Simulation summary

- C10H14Cl2CoN2O2 in P-1: r2SCAN+rVV10 band gap pressure coefficient -12.7 meV/GPa, calculated slope of E<sub>g</sub> versus the natural logarithm of volume 0.25 eV, calculated change in the smallest direct energy gap per unit volumetric strain 0.34 eV, fractional change in magnetic moment per fractional change in volume -0.04, hydrostatic bulk modulus 20.0 GPa
- alpha-NiMoO<sub>4</sub>: r2SCAN+U band gap pressure coefficient -11.2 meV/GPa, calculated slope of E<sub>g</sub> versus the natural logarithm of volume 1.52 eV, calculated change in the smallest direct energy gap per unit volumetric strain 2.30 eV, fractional change in magnetic moment per fractional change in volume -0.03, hydrostatic bulk modulus 136 GPa
- K3ReH6 in Fm-3m: r²SCAN band gap pressure coefficient -10.8 meV/GPa, calculated slope of E<sub>g</sub> versus the natural logarithm of volume 0.29 eV, calculated change in the smallest direct energy gap per unit volumetric strain 0.28 eV, fractional change in magnetic moment per fractional change in volume 0.07, hydrostatic bulk modulus 26.9 GPa
- Na3Ga3Te2O12 in Ia-3d: r²SCAN band gap pressure coefficient 64.0 meV/GPa, calculated slope of E<sub>g</sub> versus the natural logarithm of volume -7.34 eV, calculated change in the smallest direct energy gap per unit volumetric strain -7.34 eV, hydrostatic bulk modulus 115 GPa